Simulation summary

1. monoclinic CoPt2Ni3 in Cm, monoclinic: MACE-MPA-0 (machine-learned potential) unit cell volume 153.7 Å³, number of atoms in the cell 12, volume per atom 12.81 Å³